DFT results

formula, symmetry, case, theory, reciprocal of the direction-averaged inverse hole effective mass [m_0]
Al₆GaSb₇, I4̄m2, "+1% biaxial strain in (001), no Poisson relaxation", GGA-PBE, 0.148